alpha-titanium aluminium carbide 312; r2SCAN+rVV10; work of adhesion to Zn(0001) by r2SCAN+rVV10: 3.32 J/m²; wetting ratio with Zn(0001) by r2SCAN+rVV10: 2.791